Computed values

## As$_{6}$Ca$_{5}$Sn$_{2}$ (space group Pbam), vacancy on the tin sublattice, at the defect's most favorable μ limit
r2SCAN+rVV10 with HSE06 band edges results
midgap formation energy: 1.45 eV

## Ag$_{2}$HgI$_{4}$ (space group P-42m), vacancy on the iodine sublattice, in equilibrium with the host's decomposition products
r2SCAN+rVV10 with HSE06 band edges results
midgap formation energy: 1.06 eV

## BaAl2Ge2O8 (space group C2/c), Si on Al's site, site 8f at 0.08 0.13 0.53, in the growth that favours it most
r2SCAN with HSE06 band edges results
midgap formation energy: -0.32 eV

## Sr4SbAsO (space group I4mm), F on O's site, in the growth that favours it most
r2SCAN+rVV10 with HSE06 band edges results
remark: further charges may be stable
midgap formation energy: -0.31 eV